| crystal | symmetry | case | method | remark | result | lab value |
|---|---|---|---|---|---|---|
| tetragonal BO4Sb | No. 141 | temperature: 300 K | r2SCAN meta-GGA | - | lattice thermal conductivity κ_L in the a direction 22 W/(m·K); κ_L along b 22 W/(m·K); lattice thermal conductivity along the c axis 28 W/(m·K) | - |
| Ba2Au3Ga | Pmm2 | - | r2SCAN meta-GGA | - | mean atomic volume 28.2 Å3/atom | - |
| orthorhombic NbSc5 | No. 65 | - | r2SCAN meta-GGA | - | ħω_p (intraband, unscreened) 2.38 eV; lowest of the three principal unscreened plasma energies 2.08 eV; lowest plasmon energy ħω_pl 14.12 eV; plasmonic quality factor −ε_1/ε_2 at 633 nm 0.27; solar absorptance of an opaque sample 41 %; visible transmittance T_vis at a film thickness of 10 nm 30 % | - |
| monoclinic AlCuSeTe | No. 9 | hole-type charge carriers | HSE06 + SOC | - | max. power factor/τ (Seebeck magnitude ≥ 100 μV/K, T = 300 K) 6.3 ×10¹⁰ W/(m K² s) | - |
| cubic GeHfRu2 | No. 225 | - | HSE06 hybrid DFT | - | theoretical direct band gap 0.603 eV | - |
| Ag2AsS3 | Imm2 | (010) surface, 11.4 Å film | DFT-LDA | - | work function φ 5.67 eV | - |
| LaPtIn4 | Cmcm | - | r2SCAN meta-GGA | metallic, and in good metals electrons carry most of the heat | Pugh's ductility index (B/G) 2.30; longitudinal sound velocity v_L 3.65 km/s; v_t 1.92 km/s; average acoustic velocity 2.14 km/s; θ_D 221 K; κ_min 0.50 W/(m·K) | - |
| rhombohedral BaCO3 | No. 160 | - | r2SCAN meta-GGA | signs depend on the cell's orientation | piezoelectric coefficient d15 2.7 pC/N; piezoelectric coefficient d22 -0.3 pC/N; piezoelectric coefficient d31 3.5 pC/N; piezoelectric coefficient d33 -23.7 pC/N | - |
| ZnCrRhO4 | Imma | - | r2SCAN+U | - | average Zn vibrational frequency ω_av 186 1/cm; average Cr vibrational frequency ω_av 316 1/cm; average Rh vibrational frequency ω_av 262 1/cm; average O vibrational frequency ω_av 498 1/cm | - |
| monoclinic AlNi2Sc2 | No. 15 | - | r2SCAN meta-GGA | - | K_0 114 GPa | - |
| orthorhombic Ag7Pd5Sr | No. 44 | - | r2SCAN meta-GGA | - | ħω_p (intraband, unscreened) 4.33 eV; lowest of the three principal unscreened plasma energies 4.05 eV; lowest plasmon energy ħω_pl 7.52 eV; plasmonic quality factor −ε_1/ε_2 at 633 nm 0.44; solar absorptance of an opaque sample 36 %; visible transmittance T_vis at a film thickness of 10 nm 34 % | - |
| monoclinic Br5Cd2Cs | No. 11 | - | r2SCAN+rVV10 | without LO-TO splitting | highest optical phonon frequency at Γ 232 1/cm | - |
| rhombohedral InO2Sc | No. 166 | - | DFT-LDA | - | ΔE_f -1.89 eV per atom | - |
| cubic RuSeTe | No. 198 | - | r2SCAN meta-GGA | - | hydrostatic pressure coefficient of the energy gap -10.1 meV/GPa; theoretical hydrostatic deformation potential of the gap (dE_g/dlnV) 1.33 eV; theoretical derivative of the smallest direct gap with respect to ln V 0.86 eV; bulk modulus 131 GPa | - |
| cubic AsCuRh | No. 216 | - | AM05 | - | lowest Γ-point phonon frequency excluding acoustic modes (imaginary reported as negative) 163.4 1/cm | - |
| orthorhombic Lu2Mo3O12 | - | Nb substituting for Mo, crystallographic site 8d, x/a = 0.14, y/b = 0.39, z/c = 0.38 | r2SCAN with HSE06 band edges | - | luminescence band width at 300 K for capture of an electron by the defect with charge 0 0.65 eV | - |
| triclinic In2S5Te | No. 1 | - | HSE06 hybrid DFT | - | theoretical VBM–CBM gap 2.59 eV | - |
| orthorhombic Ge4V3Zr2 | No. 62 | - | r2SCAN meta-GGA | - | J_s 0.067 T; spin polarization of the density of states at the Fermi level 19 % | - |
| tetragonal PdS | No. 131 | - | r2SCAN meta-GGA | - | EFG tensor eigenvalue V_zz for S 4.01 ×10²¹ V/m²; asymmetry parameter η of the S EFG tensor 0.00; size of the S NMR quadrupolar coupling C_Q 6.73 MHz; highest S NQR frequency 3.37 MHz | - |
| orthorhombic BaCuLaS3 | No. 62 | (101) slab, Ba termination above S, S and S, from the bulk band edges | HSE06 hybrid DFT | - | surface EA 1.56 eV | - |
| orthorhombic AgErSe2 | No. 19 | - | r2SCAN meta-GGA | - | shear modulus μ 25.2 GPa; Young's modulus 66.3 GPa; Poisson's ratio σ 0.31; ρ_calc 7.39 g/cm^3; bulk modulus 58.7 GPa; A^U 0.12 | density 7.32 g/cm³ (directly measured, not X-ray density) |
| monoclinic Ba2S2Se | No. 12 | - | r2SCAN+D4 | - | lowest Γ-point phonon frequency excluding acoustic modes (imaginary reported as negative) 30.75 1/cm; average high-frequency dielectric constant 5.609; n_∞ (orientational average) 2.368 | - |
| rhombohedral GaIn4Sb5 | No. 166 | under 1 GPa pressure | DFT (PBEsol) | - | DOS near E_F (about ±0.2 eV) 0.561 states/eV per atom | - |
| tetragonal MgPdZn2 | No. 139 | - | r2SCAN meta-GGA | - | ħω_p (intraband, unscreened) 6.81 eV; lowest of the three principal unscreened plasma energies 5.23 eV; lowest plasmon energy ħω_pl 13.86 eV; plasmonic quality factor −ε_1/ε_2 at 633 nm 0.30; solar absorptance of an opaque sample 33 %; visible transmittance T_vis at a film thickness of 10 nm 21 % | - |